Computed values

CaAmV2O8 (I-4m2) was studied in DFT (r2SCAN), where its n-type DOS effective mass equals 18 m0, its Nc at room temperature equals 1.9e+21 cm⁻³, its energy separation to the next conduction band of the same spin equals 0.00 eV, its energy separation to the opposite-spin conduction band minimum equals 1.95 eV, its hole effective mass mh* equals 5.5 m0 and its m*_DOS,h equals 4.6 m0.

Within DFT (r2SCAN), LiNiPt2 (Cmmm) is found to have a largest spin magnetic moment in an atom-centered sphere of 0.79 μ_B.

Within DFT (r2SCAN), ZnPdRh2O6 (Cmmm) is found to have an optical absorption per unit volume of a small spherical particle in water between 400 and 700 nm of 8.6 μm²/μm³ and an optical absorption per unit volume of a small spherical particle in water between 700 and 1350 nm of 8.9 μm²/μm³.

Within r2SCAN with HSE06 band edges, an Y vacancy in double perovskite Sr2YTaO6 (at the allowed chemical potentials that minimize its formation energy) is found to have a defect formation energy of the +1 charge state for EF at the valence band edge of 3.32 eV, a defect formation energy of the 0 charge state for EF at the valence band edge of 4.86 eV, a defect formation energy of the -2 charge state for EF at the valence band edge of 7.66 eV and a defect formation energy of the -3 charge state for EF at the valence band edge of 9.16 eV.